Computed values

rock-salt ScP in Fm-3m by GGA-PBEsol → G_VRH 68.18 GPa, VRH Young's modulus 167.9 GPa, C11 241.8 GPa, C12 35.28 GPa, C44 51.34 GPa, highest zone-center phonon frequency of the computed cell 331.3 cm⁻¹
simple cubic bismuth by GGA-PBEsol → G_VRH 19.37 GPa, VRH Young's modulus 51.88 GPa, highest zone-center phonon frequency of the computed cell 65.30 cm⁻¹, ν (Hill average) 0.339 [experiment: Bi (R-3m): Young's modulus 31.7 GPa (in tension); Bi (rhombohedral): Poisson's ratio 0.33 (polycrystal, derived from measured elastic moduli); Bi (rhombohedral, R-3m): shear modulus 12.4 GPa]
half-Heusler MgAuSn by PET-OMAD-S (machine-learned potential) → G_VRH 30.83 GPa, VRH Young's modulus 80.93 GPa, C11 104.8 GPa, C12 55.64 GPa, C44 35.89 GPa, ν (Hill average) 0.313
3C-aluminum nitride by GGA-PBEsol → G_VRH 119.0 GPa, VRH Young's modulus 298.4 GPa, C11 287.4 GPa, C12 158.5 GPa, C44 179.3 GPa, highest zone-center phonon frequency of the computed cell 705.0 cm⁻¹ [experiment: AlN (P63mc): shear modulus 127 GPa (ceramic); AlN (hexagonal, P63mc): Young's modulus 350 GPa (ceramic)]